Computed values

1. La₂NiRhSi₄ (space group #38): r²SCAN states at the Fermi level 0.50 per eV per atom
2. SrRh6Si4 (space group P-6m2): r²SCAN states at the Fermi level 0.31 per eV per atom
3. Sr3Zn3Si (space group C2/m): r²SCAN states at the Fermi level 0.63 per eV per atom
4. Tl3PaPu2S6 (space group C2/m): r2SCAN+rVV10 states at the Fermi level 0.64 per eV per atom
5. BaAg5 (space group P6/mmm): r²SCAN states at the Fermi level 0.55 per eV per atom
6. NpSi (space group #63): r²SCAN states at the Fermi level 0.70 per eV per atom
7. CaGa₂IrRh (space group #119): r²SCAN states at the Fermi level 0.23 per eV per atom
8. CuNi₄P₃Y₂ (space group #115): r²SCAN states at the Fermi level 0.46 per eV per atom
9. Mn₆PrSn₆ (space group #71): r²SCAN states at the Fermi level 0.61 per eV per atom
10. Co₆Si₆Ti (space group #191): r²SCAN states at the Fermi level 0.31 per eV per atom
11. BaRu4Si4 (space group P42/n): r²SCAN states at the Fermi level 0.47 per eV per atom
12. La2Ge2Se (space group R-3m): r2SCAN+rVV10 states at the Fermi level 0.39 per eV per atom
13. Sc2MnRu3 (space group P63/mmc): r²SCAN states at the Fermi level 0.94 per eV per atom
14. ordered Sr₂.₅Ca₀.₅As₂ (space group #71): r2SCAN+rVV10 states at the Fermi level 0.018 per eV per atom
15. GeRhV (space group #62): r²SCAN states at the Fermi level 0.77 per eV per atom
16. Ba2Ag3In5 (space group Ibam): r²SCAN states at the Fermi level 0.50 per eV per atom